First-principles data

Q: What does r2SCAN+rVV10 give for Fe2K3Se4 [Pnma]?
A: The vib. entropy (50 K) is 53.1 J/(mol K), the vib. entropy (100 K) is 142.2 J/(mol K), the vib. entropy (200 K) is 270.9 J/(mol K), the vib. entropy (298 K) is 354.6 J/(mol K), the vib. entropy (600 K) is 508.5 J/(mol K) and the vib. entropy (1000 K) is 621.9 J/(mol K).

Q: What does r2SCAN+U give for Ce(HCO2)3 [R3m]?
A: The vib. entropy (50 K) is 16 J/(mol K), the vib. entropy (100 K) is 61 J/(mol K), the vib. entropy (200 K) is 150 J/(mol K), the vib. entropy (298 K) is 214 J/(mol K), the vib. entropy (600 K) is 358 J/(mol K) and the vib. entropy (1000 K) is 489 J/(mol K).

Q: What does r2SCAN+U give for Ru2NiSr6O12 [C2/m]?
A: The vib. entropy (50 K) is 34 J/(mol K), the vib. entropy (100 K) is 132 J/(mol K), the vib. entropy (200 K) is 334 J/(mol K), the vib. entropy (298 K) is 494 J/(mol K), the vib. entropy (600 K) is 821 J/(mol K) and the vib. entropy (1000 K) is 1079 J/(mol K).

Task: estimate the r2SCAN result for InPd5P [P4/mmm].
Answer: vib. entropy (50 K) 25.2 J/(mol K), vib. entropy (100 K) 84.7 J/(mol K), vib. entropy (200 K) 180.6 J/(mol K), vib. entropy (298 K) 244.3 J/(mol K), vib. entropy (600 K) 363.3 J/(mol K) and vib. entropy (1000 K) 451.5 J/(mol K)

Task: estimate the r2SCAN+U result for MnCaO3 [Pnma].
Answer: vib. entropy (50 K) 2.0 J/(mol K), vib. entropy (100 K) 14.0 J/(mol K), vib. entropy (200 K) 50.5 J/(mol K), vib. entropy (298 K) 84.0 J/(mol K), vib. entropy (600 K) 159.0 J/(mol K) and vib. entropy (1000 K) 219.5 J/(mol K)

Task: estimate the r2SCAN+rVV10 result for Ag2BaGeTe3Se [P1].
Answer: vib. entropy (50 K) 96.8 J/(mol K), vib. entropy (100 K) 192.8 J/(mol K), vib. entropy (200 K) 316.0 J/(mol K), vib. entropy (298 K) 392.0 J/(mol K), vib. entropy (600 K) 529.6 J/(mol K) and vib. entropy (1000 K) 631.2 J/(mol K)

Task: estimate the r2SCAN result for Co5Al4Si [P4/mmm].
Answer: vib. entropy (50 K) 5 J/(mol K), vib. entropy (100 K) 37 J/(mol K), vib. entropy (200 K) 130 J/(mol K), vib. entropy (298 K) 208 J/(mol K), vib. entropy (600 K) 369 J/(mol K) and vib. entropy (1000 K) 493 J/(mol K)

Q: What does r2SCAN give for CrAl2S4 [I-4]?
A: The vib. entropy (50 K) is 16.8 J/(mol K), the vib. entropy (100 K) is 53.2 J/(mol K), the vib. entropy (200 K) is 123.9 J/(mol K), the vib. entropy (298 K) is 179.9 J/(mol K), the vib. entropy (600 K) is 291.2 J/(mol K) and the vib. entropy (1000 K) is 378.7 J/(mol K).

Q: What does r2SCAN give for Pb3AlF9·H2O [P-1]?
A: The vib. entropy (50 K) is 62 J/(mol K), the vib. entropy (100 K) is 155 J/(mol K), the vib. entropy (200 K) is 314 J/(mol K), the vib. entropy (298 K) is 434 J/(mol K), the vib. entropy (600 K) is 672 J/(mol K) and the vib. entropy (1000 K) is 859 J/(mol K).

Task: estimate the r2SCAN result for PbTi2O5 [Pmmn].
Answer: vib. entropy (50 K) 20.0 J/(mol K), vib. entropy (100 K) 54.4 J/(mol K), vib. entropy (200 K) 122.4 J/(mol K), vib. entropy (298 K) 177.6 J/(mol K), vib. entropy (600 K) 297.6 J/(mol K) and vib. entropy (1000 K) 394.4 J/(mol K)

Q: What does r2SCAN give for BeZnSi2As4 [I-4]?
A: The vib. entropy (50 K) is 16.8 J/(mol K), the vib. entropy (100 K) is 60.0 J/(mol K), the vib. entropy (200 K) is 143.2 J/(mol K), the vib. entropy (298 K) is 207.2 J/(mol K), the vib. entropy (600 K) is 335.2 J/(mol K) and the vib. entropy (1000 K) is 434.4 J/(mol K).

Q: What does r2SCAN+U give for BiMnO5P [P21/c]?
A: The vib. entropy (50 K) is 16.0 J/(mol K), the vib. entropy (100 K) is 50.4 J/(mol K), the vib. entropy (200 K) is 115.2 J/(mol K), the vib. entropy (298 K) is 167.2 J/(mol K), the vib. entropy (600 K) is 281.6 J/(mol K) and the vib. entropy (1000 K) is 376.0 J/(mol K).

Task: estimate the r2SCAN result for RuSb [Pnma].
Answer: vib. entropy (50 K) 7.4 J/(mol K), vib. entropy (100 K) 24.4 J/(mol K), vib. entropy (200 K) 52.2 J/(mol K), vib. entropy (298 K) 70.8 J/(mol K), vib. entropy (600 K) 104.8 J/(mol K) and vib. entropy (1000 K) 130.0 J/(mol K)

Q: What does r2SCAN give for Bi2Ba2O7 [Imma]?
A: The vib. entropy (50 K) is 31 J/(mol K), the vib. entropy (100 K) is 91 J/(mol K), the vib. entropy (200 K) is 201 J/(mol K), the vib. entropy (298 K) is 286 J/(mol K), the vib. entropy (600 K) is 460 J/(mol K) and the vib. entropy (1000 K) is 596 J/(mol K).

Q: What does r2SCAN give for CaBa2SeO6 [Fm-3m]?
A: The vib. entropy (50 K) is 15 J/(mol K), the vib. entropy (100 K) is 58 J/(mol K), the vib. entropy (200 K) is 145 J/(mol K), the vib. entropy (298 K) is 217 J/(mol K), the vib. entropy (600 K) is 369 J/(mol K) and the vib. entropy (1000 K) is 491 J/(mol K).

Q: What does r2SCAN give for Sr2PtSnO6 [P21/c]?
A: The vib. entropy (50 K) is 15 J/(mol K), the vib. entropy (100 K) is 59 J/(mol K), the vib. entropy (200 K) is 151 J/(mol K), the vib. entropy (298 K) is 225 J/(mol K), the vib. entropy (600 K) is 379 J/(mol K) and the vib. entropy (1000 K) is 502 J/(mol K).

Task: estimate the r2SCAN result for SrTeO3 [P21/c].
Answer: vib. entropy (50 K) 14.0 J/(mol K), vib. entropy (100 K) 44.0 J/(mol K), vib. entropy (200 K) 95.0 J/(mol K), vib. entropy (298 K) 133.0 J/(mol K), vib. entropy (600 K) 210.0 J/(mol K) and vib. entropy (1000 K) 271.5 J/(mol K)

Task: estimate the r2SCAN result for Mg3SeO6 [R-3].
Answer: vib. entropy (50 K) 3 J/(mol K), vib. entropy (100 K) 20 J/(mol K), vib. entropy (200 K) 78 J/(mol K), vib. entropy (298 K) 139 J/(mol K), vib. entropy (600 K) 282 J/(mol K) and vib. entropy (1000 K) 402 J/(mol K)

Q: What does r2SCAN give for AgSiF6 [P-1]?
A: The vib. entropy (50 K) is 17.6 J/(mol K), the vib. entropy (100 K) is 52.0 J/(mol K), the vib. entropy (200 K) is 117.6 J/(mol K), the vib. entropy (298 K) is 172.8 J/(mol K), the vib. entropy (600 K) is 292.8 J/(mol K) and the vib. entropy (1000 K) is 390.4 J/(mol K).

Q: What does r2SCAN+rVV10 give for Ga2Mg2Se4S [P-3m1]?
A: The vib. entropy (50 K) is 33.3 J/(mol K), the vib. entropy (100 K) is 99.9 J/(mol K), the vib. entropy (200 K) is 215.1 J/(mol K), the vib. entropy (298 K) is 295.2 J/(mol K), the vib. entropy (600 K) is 446.4 J/(mol K) and the vib. entropy (1000 K) is 559.8 J/(mol K).

Task: estimate the r2SCAN result for sternbergite (Fe2AgS3) [Cmce].
Answer: vib. entropy (50 K) 29.4 J/(mol K), vib. entropy (100 K) 71.4 J/(mol K), vib. entropy (200 K) 142.2 J/(mol K), vib. entropy (298 K) 193.8 J/(mol K), vib. entropy (600 K) 292.8 J/(mol K) and vib. entropy (1000 K) 367.8 J/(mol K)

Q: What does r2SCAN give for γ-MnP4?
A: The vib. entropy (50 K) is 1.5 J/(mol K), the vib. entropy (100 K) is 11.5 J/(mol K), the vib. entropy (200 K) is 48.5 J/(mol K), the vib. entropy (298 K) is 84.0 J/(mol K), the vib. entropy (600 K) is 160.5 J/(mol K) and the vib. entropy (1000 K) is 222.0 J/(mol K).

Q: What does r2SCAN give for RuTa2O7F [Cmmm]?
A: The vib. entropy (50 K) is 11 J/(mol K), the vib. entropy (100 K) is 46 J/(mol K), the vib. entropy (200 K) is 130 J/(mol K), the vib. entropy (298 K) is 204 J/(mol K), the vib. entropy (600 K) is 365 J/(mol K) and the vib. entropy (1000 K) is 498 J/(mol K).

Q: What does r2SCAN+U give for NiAgF3 [Pnma]?
A: The vib. entropy (50 K) is 16.5 J/(mol K), the vib. entropy (100 K) is 48.5 J/(mol K), the vib. entropy (200 K) is 105.0 J/(mol K), the vib. entropy (298 K) is 147.0 J/(mol K), the vib. entropy (600 K) is 228.5 J/(mol K) and the vib. entropy (1000 K) is 291.0 J/(mol K).

Task: estimate the r2SCAN result for ZnCo2S4 [Fd-3m].
Answer: vib. entropy (50 K) 6.3 J/(mol K), vib. entropy (100 K) 32.2 J/(mol K), vib. entropy (200 K) 98.0 J/(mol K), vib. entropy (298 K) 153.3 J/(mol K), vib. entropy (600 K) 265.3 J/(mol K) and vib. entropy (1000 K) 352.1 J/(mol K)

Q: What does r2SCAN give for farringtonite Mg3P2O8 [P21/c]?
A: The vib. entropy (50 K) is 6 J/(mol K), the vib. entropy (100 K) is 36 J/(mol K), the vib. entropy (200 K) is 114 J/(mol K), the vib. entropy (298 K) is 187 J/(mol K), the vib. entropy (600 K) is 360 J/(mol K) and the vib. entropy (1000 K) is 510 J/(mol K).
In the lab, it shows a standard entropy of 189.2 J/(mol K) (farringtonite, 298 K).

Task: estimate the r2SCAN+rVV10 result for rock-salt NaI.
Answer: vib. entropy (50 K) 19.2 J/(mol K), vib. entropy (100 K) 44.0 J/(mol K), vib. entropy (200 K) 75.4 J/(mol K), vib. entropy (298 K) 94.6 J/(mol K), vib. entropy (600 K) 129.0 J/(mol K) and vib. entropy (1000 K) 154.4 J/(mol K)
As measured, it has a standard entropy of 98.5 J/(mol K) (298 K).

Task: estimate the r2SCAN result for O3-RhNaO2.
Answer: vib. entropy (50 K) 2.4 J/(mol K), vib. entropy (100 K) 12.8 J/(mol K), vib. entropy (200 K) 42.4 J/(mol K), vib. entropy (298 K) 70.0 J/(mol K), vib. entropy (600 K) 130.8 J/(mol K) and vib. entropy (1000 K) 179.6 J/(mol K)

Task: estimate the r2SCAN+rVV10 result for BiCa3As [Pmmn].
Answer: vib. entropy (50 K) 29.5 J/(mol K), vib. entropy (100 K) 78.0 J/(mol K), vib. entropy (200 K) 149.5 J/(mol K), vib. entropy (298 K) 196.5 J/(mol K), vib. entropy (600 K) 281.5 J/(mol K) and vib. entropy (1000 K) 345.0 J/(mol K)

Q: What does r2SCAN give for Rh3La4 [I-43d]?
A: The vib. entropy (50 K) is 79.1 J/(mol K), the vib. entropy (100 K) is 174.3 J/(mol K), the vib. entropy (200 K) is 288.4 J/(mol K), the vib. entropy (298 K) is 356.3 J/(mol K), the vib. entropy (600 K) is 477.4 J/(mol K) and the vib. entropy (1000 K) is 566.3 J/(mol K).

Task: estimate the r2SCAN+rVV10 result for GaCl2 [Pnna].
Answer: vib. entropy (50 K) 1.02 k_B per atom, vib. entropy (100 K) 2.25 k_B per atom, vib. entropy (200 K) 3.90 k_B per atom, vib. entropy (298 K) 4.99 k_B per atom, vib. entropy (600 K) 7.01 k_B per atom and vib. entropy (1000 K) 8.53 k_B per atom

Task: estimate the r2SCAN result for TiRuRhGa [F-43m].
Answer: vib. entropy (50 K) 4.8 J/(mol K), vib. entropy (100 K) 27.6 J/(mol K), vib. entropy (200 K) 76.0 J/(mol K), vib. entropy (298 K) 111.2 J/(mol K), vib. entropy (600 K) 178.0 J/(mol K) and vib. entropy (1000 K) 228.0 J/(mol K)